Cs2F4Sr [I4/mmm] (-0.5% biaxial strain in the (001) plane) was studied in DFT-PBEsol, where its min. optical phonon freq. at Γ (imag. as negative) equals 16.04 cm^-1, its average ε∞ equals 2.294, its long-wavelength refractive index n∞ averaged over polarisation directions equals 1.514 and its Δn (ne − no) equals 0.018.
Within DFT-r2SCAN, a crystalline Nb3Cd gate on a-HfO2, with 2 interfacial O atoms per nm² (remark: a learned potential made the glass; this method failed its lab check) is found to have an effective work function (EWF) of 3.682 eV.
Ba3Cr2O8 [C2] was studied in r2SCAN+U, where its bulk modulus equals 79 GPa.
Within DFT-r2SCAN, CaGe4Sr [Immm] is found to have a first-neighbor distance r(Ge–Ge) of 2.50 Å, a first-neighbor distance r(Ca–Ge) of 3.22 Å and a first-neighbor distance r(Sr–Ge) of 3.33 Å.
Within DFT-r2SCAN, Tb4Co2C3 [P2/m] is found to have an average atomic basin volume of terbium from Bader analysis of 19.7 Å3, an average atomic basin volume of cobalt from Bader analysis of 17.7 Å3 and an average atomic basin volume of carbon from Bader analysis of 15.5 Å3.
alpha-O5TiY2 was studied in DFT-r2SCAN, where its elastic stiffness C44 equals 102 GPa, its elastic stiffness C55 equals 58.9 GPa and its elastic stiffness C66 equals 71.8 GPa.
PPt8Sr2 [Amm2] was studied in DFT-r2SCAN, where its shear elastic modulus equals 61.6 GPa, its Young modulus equals 163 GPa, its Poisson's coefficient ν equals 0.33, its theoretical density equals 14.3 g/cm^3, its bulk modulus equals 155 GPa and its Ranganathan–Ostoja-Starzewski anisotropy index equals 0.15.
Within DFT-r2SCAN, TiIrAl [P63/mmc] is found to have a density of states at the Fermi level with spin-orbit coupling of 0.47 per eV per atom and a cohesive energy including spin-orbit coupling of 5.73 eV/atom.